DFT results

At the r2SCAN level, InO$_{6}$Ru$_{2}$ [P321] shows a volume of the conventional unit cell of 295.9 Å³, a number of formula units Z of 3 and a volume per atom of 10.96 Å³. According to PBEsol, BeCu3Te4 [P-43m] has a volume of the conventional unit cell of 188.9 Å³ and a number of atoms in the cell of 8.